Compound & Space group & System & Functional & Seebeck coefficient (1e+18 cm⁻³ doping, 900 K) [μV K⁻¹] & Seebeck coefficient (1e+19 cm⁻³ doping, 900 K) [μV K⁻¹] & Seebeck coefficient (1e+20 cm⁻³ doping, 900 K) [μV K⁻¹] \\
\hline
Sr3In2P4 & Pnnm & electrons & HSE06 with spin–orbit coupling & -548 & -357 & -196 \\